We ran PBE on Ag_Cd in CdZn3SO3 (Pm) (ε_biaxial = +1.5%, strain plane (001) in the ordered-cell basis, doping level 1/4) and found that its calculated max. energy gap near E_F is 0.276 eV and its calculated HOMO-LUMO energy gap ΔE_HL is 0.152 eV.